DFT results

Cr4SiSe8 in #216 by r2SCAN meta-GGA → main component Vzz of the EFG tensor at Cr -0.53 ×10²¹ V/m², η of the EFG at Cr 0.11, magnitude of e²qQ/h at the Cr site 1.91 MHz, highest zero-field quadrupole resonance frequency of the Cr nuclei 0.958 MHz, main component Vzz of the EFG tensor at Si 0.041 ×10²¹ V/m², η of the EFG at Si 0.00